Task: estimate the r²SCAN result for La8Fe2Co (P-1).
Answer: EFG tensor eigenvalue Vzz for Fe -10.4 ×10²¹ V/m², ηQ(Fe) 0.44, EFG tensor eigenvalue Vzz for Co 11.1 ×10²¹ V/m², ηQ(Co) 0.24, magnitude of the Co quadrupole coupling constant 113 MHz and highest nuclear quadrupole resonance frequency of cobalt 24.0 MHz

Q: What does r²SCAN give for Ba₂NiPt₆Si (R3̄m)?
A: The EFG tensor eigenvalue Vzz for Ba is -9.21 ×10²¹ V/m², the ηQ(Ba) is 0.00, the magnitude of the Ba quadrupole coupling constant is 52.6 MHz, the highest nuclear quadrupole resonance frequency of barium is 26.3 MHz, the EFG tensor eigenvalue Vzz for Ni is -1.42 ×10²¹ V/m² and the ηQ(Ni) is 0.00.

Task: estimate the r2SCAN+rVV10 result for C₁₄H₂₀FNOS (P2₁).
Answer: EFG tensor eigenvalue Vzz for O 14.3 ×10²¹ V/m², ηQ(O) 0.31, magnitude of the O quadrupole coupling constant 8.88 MHz, highest nuclear quadrupole resonance frequency of oxygen 2.61 MHz, EFG tensor eigenvalue Vzz for N -11.7 ×10²¹ V/m² and ηQ(N) 0.07

Q: What does r2SCAN+rVV10 give for C₁₆H₁₃FO₃S (P1̄)?
A: The EFG tensor eigenvalue Vzz for S is 1.68 ×10²¹ V/m², the ηQ(S) is 0.44, the magnitude of the S quadrupole coupling constant is 2.81 MHz, the highest nuclear quadrupole resonance frequency of sulfur is 1.45 MHz, the EFG tensor eigenvalue Vzz for F is 27.4 ×10²¹ V/m² and the ηQ(F) is 0.15.

Task: estimate the r²SCAN result for Ca₃Pd₇Zn₂ (R3̄m).
Answer: EFG tensor eigenvalue Vzz for Zn -7.34 ×10²¹ V/m², ηQ(Zn) 0.00, magnitude of the Zn quadrupole coupling constant 21.7 MHz and highest nuclear quadrupole resonance frequency of zinc 6.50 MHz

Task: estimate the r²SCAN result for BaPr₂In₂O₇ (P4₂/mnm).
Answer: EFG tensor eigenvalue Vzz for Ba -13.9 ×10²¹ V/m², ηQ(Ba) 0.38, magnitude of the Ba quadrupole coupling constant 79.5 MHz, highest nuclear quadrupole resonance frequency of barium 40.7 MHz, EFG tensor eigenvalue Vzz for In 4.45 ×10²¹ V/m² and ηQ(In) 0.48

Task: estimate the r2SCAN+rVV10 result for SrHgCl₆ (P1̄).
Answer: EFG tensor eigenvalue Vzz for Sr 10.7 ×10²¹ V/m², ηQ(Sr) 0.18, magnitude of the Sr quadrupole coupling constant 78.8 MHz and highest nuclear quadrupole resonance frequency of strontium 13.1 MHz

Task: estimate the r²SCAN result for V₁₂CrSn₃ (Pmmm).
Answer: EFG tensor eigenvalue Vzz for Cr -0.66 ×10²¹ V/m², ηQ(Cr) 0.90, magnitude of the Cr quadrupole coupling constant 2.40 MHz and highest nuclear quadrupole resonance frequency of chromium 1.36 MHz

Task: estimate the r²SCAN result for Sc₂InSn (P4/mmm).
Answer: EFG tensor eigenvalue Vzz for Sc -1.25 ×10²¹ V/m², ηQ(Sc) 0.87, magnitude of the Sc quadrupole coupling constant 6.66 MHz, highest nuclear quadrupole resonance frequency of scandium 1.31 MHz, EFG tensor eigenvalue Vzz for In -17.5 ×10²¹ V/m² and ηQ(In) 0.00

Q: What does r²SCAN give for Sc₂HfZrO (P4/mmm)?
A: The EFG tensor eigenvalue Vzz for O is 2.37 ×10²¹ V/m², the ηQ(O) is 0.00, the magnitude of the O quadrupole coupling constant is 1.47 MHz and the highest nuclear quadrupole resonance frequency of oxygen is 0.440 MHz.

Q: What does r2SCAN+U give for CaCoGe2O6 (C2/c)?
A: The EFG tensor eigenvalue Vzz for Ca is 2.98 ×10²¹ V/m², the ηQ(Ca) is 0.63, the magnitude of the Ca quadrupole coupling constant is 2.94 MHz, the highest nuclear quadrupole resonance frequency of calcium is 0.604 MHz, the EFG tensor eigenvalue Vzz for Co is 9.43 ×10²¹ V/m² and the ηQ(Co) is 0.69.

Task: estimate the r²SCAN result for Ni₂AuAl (Pmmn).
Answer: EFG tensor eigenvalue Vzz for Ni 0.92 ×10²¹ V/m², ηQ(Ni) 0.65, magnitude of the Ni quadrupole coupling constant 3.60 MHz, highest nuclear quadrupole resonance frequency of nickel 1.92 MHz, EFG tensor eigenvalue Vzz for Al 0.29 ×10²¹ V/m² and ηQ(Al) 0.23

Q: What does r2SCAN+rVV10 give for InZrTe₂ (R3m)?
A: The EFG tensor eigenvalue Vzz for In is 1.49 ×10²¹ V/m², the ηQ(In) is 0.00, the magnitude of the In quadrupole coupling constant is 27.8 MHz, the highest nuclear quadrupole resonance frequency of indium is 4.63 MHz, the EFG tensor eigenvalue Vzz for Zr is -4.07 ×10²¹ V/m² and the ηQ(Zr) is 0.00.

Q: What does r²SCAN give for Pt2InGa3 (Pmc21)?
A: The EFG tensor eigenvalue Vzz for In is 4.12 ×10²¹ V/m², the ηQ(In) is 0.34, the magnitude of the In quadrupole coupling constant is 76.9 MHz and the highest nuclear quadrupole resonance frequency of indium is 12.7 MHz.

Task: estimate the r2SCAN+rVV10 result for Ag₁₂SnTe₇ (R3̄).
Answer: EFG tensor eigenvalue Vzz for Sn -0.37 ×10²¹ V/m² and ηQ(Sn) 0.00

Task: estimate the r2SCAN+rVV10 result for KSmSe2 (R-3m).
Answer: EFG tensor eigenvalue Vzz for K -1.22 ×10²¹ V/m², ηQ(K) 0.00, magnitude of the K quadrupole coupling constant 1.78 MHz, highest nuclear quadrupole resonance frequency of potassium 0.890 MHz, EFG tensor eigenvalue Vzz for Se 0.091 ×10²¹ V/m² and ηQ(Se) 0.00